Calculated properties

According to r2SCAN+rVV10, La5GeBi4 (I4/m) has an energy above hull of 66 meV/atom, a cohesive energy of 4.71 eV/atom, a states at Fermi level of 0.55 per eV per atom, an unenhanced Sommerfeld coefficient of 13.0 mJ/(mol K²), a density of 7.58 g/cm³ and a formation energy with spin-orbit coupling of -1.183 eV/atom.

According to PBEsol+DMFT, Ti2CoPd (P4/mmm) has an electronic heat capacity coefficient γ of 15.996 mJ/(mol K²).

According to DFT (r2SCAN), Ga2WNb2 (P4/mbm, no. 127) has an energy above hull of 50 meV/atom, a cohesive energy of 5.59 eV/atom, a states at Fermi level of 0.31 per eV per atom, an unenhanced Sommerfeld coefficient of 3.65 mJ/(mol K²), a density of 10.52 g/cm³ and a formation energy with spin-orbit coupling of -0.287 eV/atom.

According to DFT (r2SCAN), Rh8InSb2 (Immm) has an energy above hull of 82 meV/atom, a cohesive energy of 4.85 eV/atom, a states at Fermi level of 0.73 per eV per atom, an unenhanced Sommerfeld coefficient of 19.0 mJ/(mol K²), a density of 11.12 g/cm³ and a formation energy with spin-orbit coupling of -0.213 eV/atom.

According to DFT (r2SCAN), RbAuS (Cmcm) has a lowest optical phonon at the zone centre (negative if imaginary) of 33.99 cm⁻¹, a mean linear thermal expansion coefficient at 300 K of 31.91 10⁻⁶/K, a mean Grüneisen parameter at 300 K of 1.232, a heat capacity at constant pressure at 300 K of 73.59 J/(mol K) and an entropy at 298.15 K of 139.02 J/(mol K).

At the DFT (r2SCAN) level, Bi2Ca3O7 (Cmc2_1, no. 36) shows an energy above hull of 64 meV/atom, a cohesive energy of 4.72 eV/atom, a states at Fermi level of 0.21 per eV per atom, an unenhanced Sommerfeld coefficient of 5.9 mJ/(mol K²), a density of 6.10 g/cm³ and a formation energy with spin-orbit coupling of -2.083 eV/atom.

At the PBEsol+DMFT level, NiHfGe (P-62m, no. 189) shows an electronic heat capacity coefficient γ of 3.321 mJ/(mol K²).

According to PBEsol+DMFT, the (110) surface of MgCo3Al2 (P4/mmm) (6.1 Å film) has an electronic heat capacity coefficient γ of 38.004 mJ/(mol K²).

At the DFT (r2SCAN) level, HfSb (P2_13, no. 198) shows a vibrational entropy (50 K) of 9.0 J/(mol K), a vibrational entropy (100 K) of 29.4 J/(mol K), a vibrational entropy (200 K) of 59.0 J/(mol K), a vibrational entropy (298 K) of 78.0 J/(mol K), a vibrational entropy (600 K) of 112.2 J/(mol K) and a vibrational entropy (1000 K) of 137.6 J/(mol K).

At the DFT (r2SCAN) level, Ta4NbC4 (I4/m) shows an energy above hull of 11 meV/atom, a cohesive energy of 8.34 eV/atom, a states at Fermi level of 0.33 per eV per atom, an unenhanced Sommerfeld coefficient of 7.11 mJ/(mol K²), a density of 13.12 g/cm³ and a formation energy with spin-orbit coupling of -0.700 eV/atom.

At the DFT (r2SCAN) level, Ga2RhRuLa (I-4m2, no. 119) shows an energy above hull of 0.0 meV/atom, a cohesive energy of 4.99 eV/atom, a states at Fermi level of 0.33 per eV per atom, an unenhanced Sommerfeld coefficient of 3.90 mJ/(mol K²) and a density of 8.52 g/cm³.

According to PBEsol+DMFT, a sheet of Ni2SnTe2 has an electronic heat capacity coefficient γ of 6.015 mJ/(mol K²).

At the DFT (r2SCAN) level, TiHfCa2O6 (P2_1/c, no. 14) shows an isochoric heat capacity (50 K) of 25 J/(mol K), an isochoric heat capacity (100 K) of 80 J/(mol K), an isochoric heat capacity (200 K) of 159 J/(mol K), an isochoric heat capacity (298 K) of 197 J/(mol K), an isochoric heat capacity (600 K) of 234 J/(mol K) and an isochoric heat capacity (1000 K) of 243 J/(mol K).

At the PBEsol+DMFT level, Ru2N (I41/amd) shows an electronic heat capacity coefficient γ of 13.308 mJ/(mol K²).

According to DFT (r2SCAN), Pu2KO7 (Cmmm, no. 65) has an energy above hull of 160 meV/atom, a cohesive energy of 5.09 eV/atom, a states at Fermi level of 0.25 per eV per atom, an unenhanced Sommerfeld coefficient of 6.0 mJ/(mol K²), a density of 6.42 g/cm³ and a formation energy with spin-orbit coupling of -2.464 eV/atom.

According to PBEsol+DMFT, PtCo2Ti (P4/mmm, no. 123) has an electronic heat capacity coefficient γ of 15.664 mJ/(mol K²).

According to DFT (r2SCAN), GaPt2Sr2 (Immm, no. 71) has an energy above hull of 32 meV/atom, a cohesive energy of 4.47 eV/atom, a states at Fermi level of 0.39 per eV per atom, an unenhanced Sommerfeld coefficient of 4.60 mJ/(mol K²), a density of 8.90 g/cm³ and a formation energy with spin-orbit coupling of -0.885 eV/atom.

At the DFT (r2SCAN) level, TlYLi2 (Fm-3m, no. 225) shows an energy above hull of 0.0 meV/atom, a cohesive energy of 2.66 eV/atom, a states at Fermi level of 0.20 per eV per atom, an unenhanced Sommerfeld coefficient of 1.84 mJ/(mol K²), a density of 6.44 g/cm³ and a formation energy with spin-orbit coupling of -0.345 eV/atom.

At the DFT (r2SCAN) level, Au3Ba6Br2 (C2/m, no. 12) shows an energy above hull of 15 meV/atom, a cohesive energy of 3.42 eV/atom, a states at Fermi level of 0.56 per eV per atom, an unenhanced Sommerfeld coefficient of 14.5 mJ/(mol K²), a density of 5.63 g/cm³ and a formation energy with spin-orbit coupling of -1.136 eV/atom.

According to DFT (r2SCAN), ZnErAsO (P4/nmm, no. 129) has a vibrational entropy (50 K) of 14.8 J/(mol K), a vibrational entropy (100 K) of 44.4 J/(mol K), a vibrational entropy (200 K) of 92.0 J/(mol K), a vibrational entropy (298 K) of 126.0 J/(mol K), a vibrational entropy (600 K) of 191.6 J/(mol K) and a vibrational entropy (1000 K) of 241.6 J/(mol K).

According to PET-MAD, harmonic, on a structure that the potential relaxed and DFT didn't, W3C2 (Amm2, no. 38) has a ratio of the lowest phonon gap's upper edge to its lower (1 if there is no gap) by a learned potential of 1.89, a zero-point energy by a learned potential of 62.3 meV per atom and a vibrational entropy at 298 K by a learned potential of 107.5 J/(mol K).

At the DFT (r2SCAN) level, Sc3AsN (Cmcm, no. 63) shows an energy above hull of 42 meV/atom, a cohesive energy of 5.45 eV/atom, a states at Fermi level of 0.62 per eV per atom, an unenhanced Sommerfeld coefficient of 7.30 mJ/(mol K²) and a density of 4.52 g/cm³.

At the PBEsol+DMFT level, Zn2Rh3Mo (P4/mmm, no. 123) shows an electronic heat capacity coefficient γ of 10.188 mJ/(mol K²).

According to DFT (r2SCAN), In2Zn2Sr (I4/mmm, no. 139) has an energy above hull of 77 meV/atom, a cohesive energy of 2.25 eV/atom, a states at Fermi level of 0.34 per eV per atom, an unenhanced Sommerfeld coefficient of 4.05 mJ/(mol K²) and a density of 6.14 g/cm³.